compound, space group, theory, largest linear electro-optic coefficient [pm/V], largest EO figure of merit n³r [pm/V], maximum n³r/ε with ε along the applied field [pm/V]
Cu3NbTeSe3, R3m, r²SCAN, 1.40, 29.6, 3.77
Cu6TaNbS8, P-4m2, r²SCAN, 0.80, 11.7, 1.87
rhombohedral AgBi₂O₆Sb, R3, r²SCAN, 12.1, 158, 5.74
tetragonal AsBiOSr₄, I4mm, r²SCAN and r²SCAN+rVV10, 1.88, 38.6, 2.76
orthorhombic stannous fluoride, -, r²SCAN, 1.00, 5.90, 0.50
orthorhombic C₆H₈BKN₄, Cmc2₁, r²SCAN and r²SCAN+rVV10, 1.96, 7.65, 2.35
monoclinic Hf₃O₈Sn, P2, r²SCAN, 1.49, 12.7, 0.77
monoclinic Al₂Cu₂Se₃Te, C2, r²SCAN, 1.77, 35.8, 3.81